| Compound | Space group | Theory | Result |
|---|---|---|---|
| W2N3 | Cm, no. 8 | DFT-r2SCAN | unit cell volume (20 atoms) 217.4 Å³; volume per atom 10.87 Å³ |
| orthorhombic SrHfO3 | Pnma, no. 62 | r²SCAN+rVV10 | conventional cell volume 270.8 Å³; number of atoms in the cell 20; volume per atom 13.54 Å³ |
| TiGeTe6 | C2/m | PET-OMat-S+D3(BJ) (machine-learned potential) | cell volume V 900.9 Å³; number of formula units Z 4 |
| Sc2TeS2 | Cc, no. 9 | DFT-r2SCAN | unit-cell volume 474.7 Å³; number of formula units Z 4 |
| cubic Hf3N4 | I-43d | AM05 | conventional cell volume 293.2 Å³; number of formula units Z 4 |
| RbVO2F2 | Amm2, no. 38 | DFT-r2SCAN | cell volume V (Z = 2) 179.2 Å³; volume per atom 14.93 Å³ |
| Sc9Sn3N2 | P-3m1 | DFT-r2SCAN | volume of the unit cell (Z = 1) 268.5 Å³; volume per atom 19.18 Å³ |
| AgZn2AlTe4 | I-42m, no. 121 | HSE06+D3 | conventional cell volume 453.9 Å³; number of atoms in the cell 16; volume per atom 28.37 Å³ |
| Sn | Pm-3m | DFT-PBE | unit cell volume (1 atom) 29.29 Å³ |
| Na5Li3HfO6 | R3, no. 146 | DFT-PBE | volume of the conventional unit cell (hexagonal axes) 548.5 Å³; number of atoms in the cell 45 |
| Hg3Cd4Te6I2 | Cm, no. 8 | DFT-r2SCAN | unit cell volume (Z = 4) 2204 Å³; volume per atom 36.73 Å³ |
| TiRu3C | Pm-3m | optB86b-vdW | volume of the conventional unit cell (5 atoms) 64.11 Å³ |
| YAuOS | P3m1, no. 156 | SevenNet-l3i5 (machine-learned potential) | unit cell volume 94.08 Å³; number of formula units Z 1 |
| CaZrHf2O7 | C2 | DFT-PBEsol | volume of the unit cell 335.1 Å³; number of formula units Z 2; volume per atom 15.23 Å³ |
| In2AlSb2As | Imm2 | MACE-MPA-0 (machine-learned potential) | volume of the unit cell (12 atoms) 377.5 Å³ |
| SnCdTe2 | P3m1 | r²SCAN+rVV10 | unit cell volume 294.3 Å³; number of atoms in the cell 8; volume per atom 36.79 Å³ |
| Fe7W | Im-3m, no. 229 | DFT-PBEsol | cell volume 185.6 Å³; number of formula units Z 2 |
| BaAgAu2Ga | I-4m2, no. 119 | HSE12 | cell volume (Z = 2) 242.6 Å³ |
| BiGaSO6 | P312 | DFT-PBEsol | conventional cell volume (9 atoms) 101.4 Å³ |
| Bi3Te2S | P-3m1, no. 164 | PBE+D3(BJ) | volume of the unit cell 374.9 Å³; number of formula units Z 2 |
| Hf2ZrS6 | R-3 | PBE+D3(BJ) | volume of the unit cell (hexagonal axes, Z = 3) 583.2 Å³ |
| SrEu(SO3)2 | Pm, no. 6 | r²SCAN+rVV10 | unit cell volume 137.4 Å³; number of atoms in the cell 10 |
| Ba2MnO3 | P-1 | r²SCAN+U | unit cell volume (12 atoms) 215.6 Å³ |
| LaBe2H7 | Pc, no. 7 | DFT-r2SCAN | unit cell volume 181.2 Å³; number of formula units Z 2 |
| Bi2Te2Se | R-3m | HSE06+D3 | volume of the conventional unit cell (hexagonal axes) 458.1 Å³; number of formula units Z 3 |
| Ba2AgTaO5 | R3 | DFT-r2SCAN | unit-cell volume (hexagonal axes, Z = 9) 1356 Å³ |
| HfSnS4 | C2/m | rev-vdW-DF2 | cell volume (12 atoms) 273.4 Å³ |
| baddeleyite-type TiO2 | P21/c, no. 14 | PET-OMat-S (machine-learned potential) | unit cell volume 119.7 Å³; number of atoms in the cell 12 |
| orthorhombic FeSi2 | - | DFT-r2SCAN | volume of the unit cell (48 atoms) 586.6 Å³ |
| In4AlSb5 | Imm2 | DFT-PBEsol | unit-cell volume 670.3 Å³; number of formula units Z 2 |
| Mg2Zn2S3Se | Pm | PET-OMAD-S+D3(BJ) (machine-learned potential) | unit-cell volume (8 atoms) 167.8 Å³; volume per atom 20.98 Å³ |
| Na2CdCl4 | Cmmm, no. 65 | DFT (LDA) | volume of the conventional unit cell 321.3 Å³; number of formula units Z 2; volume per atom 22.95 Å³ |